According to DFT-r2SCAN, CdZn2Se3 [P3m1] (at 3 GPa) has a lowest optical-branch frequency at the BZ center (negative for an imaginary mode) of 32.87 cm-1.
At the r²SCAN+rVV10 level, Ag2 Br6 Te1 [R-3] shows a minimum Te–Br interatomic distance of 2.73 Å and a minimum Ag–Br interatomic distance of 2.82 Å.
According to r²SCAN+rVV10, C28H14F10N4 [P-1] has a minimum C–H interatomic distance of 1.08 Å, a minimum C–N interatomic distance of 1.29 Å, a minimum C–F interatomic distance of 1.33 Å and a C–C nearest-neighbor distance of 1.38 Å.
According to N12-SX, Cd3 S4 Se2 Zn3 [C2/m] (on the lattice of Cd3Sn3S4Se2) has a theoretical minimum direct band gap of 1.262 eV.
At the PET-OMAD-S (machine-learned potential) level, Ge1 Si4 Sn3 [R3m] (+2% biaxial strain in the (0001) plane, other dimensions held) (remark: without LO-TO splitting) shows a highest Γ-point phonon frequency of 434 cm-1.
At the DFT-r2SCAN level, F2 I1 Pb1 Rb1 [Cmcm] shows an energy offset between the first and second valence bands of 0.00 eV.
At the DFT-r2SCAN level, Ni7 Sc3 Si4 [C2/m] shows an unscreened Drude plasma energy of 2.63 eV, a minimum unscreened plasma energy over polarizations of 2.13 eV, a lowest-energy plasmon of 17.73 eV, a −Re(ε)/Im(ε) at a wavelength of 633 nm of 0.07, a solar-weighted absorptance of an optically thick sample of 43 % and a VLT (10 nm film) of 24 %.
At the DFT-r2SCAN level, Bi1 Ca2 Nb1 O6 [Cmc21] shows a ΔE_hull of 40 meV atom⁻¹, a cohesive energy (E_coh) of 5.71 eV per atom, a ρ of 5.15 g cm⁻³ and a formation energy with SOC of -2.670 eV per atom.
According to r²SCAN+rVV10, amorphous C82Si18 (ρ = 2.931 g/cm³) (remark: a learned potential made the glass; this method failed its lab check; its conductivities tend to be low) has an Allen–Feldman κ at 100 K of 0.441 W m⁻¹ K⁻¹, an Allen–Feldman κ at 150 K of 0.763 W m⁻¹ K⁻¹, an Allen–Feldman κ at 200 K of 1.04 W m⁻¹ K⁻¹, an Allen–Feldman κ at 250 K of 1.27 W m⁻¹ K⁻¹, an Allen–Feldman κ at 400 K of 1.72 W m⁻¹ K⁻¹ and an Allen–Feldman κ at 500 K of 1.88 W m⁻¹ K⁻¹.
At the DFT-r2SCAN level, the (001) face of O6 Se2 Zr1 [P21/c] (outermost layer Se (out of SeO), subsurface O, O (out of SeO), O, Zr, O, SeO, O, O, SeO and O, from the bulk band edges) shows a surface EA of 2.56 eV.
According to DFT-PBEsol, Ag1 Ti2 Zr2 [Cmmm] has a Debye temperature ΘD from the average sound velocity of 309.0 K.
According to DFT-HSE06, substitutional nitrogen on the oxygen site in amorphous Mg14.29Al28.57O57.14 (mean over sites, Fermi level at the valence band's top, against N2 molecules and O2 molecules) (remark: this method failed its lab check; a learned potential made the glass) has a formation energy of the +1 charge state of 3.99 eV, a formation energy of the 0 charge state of 5.59 eV and a formation energy of the -1 charge state of 7.52 eV.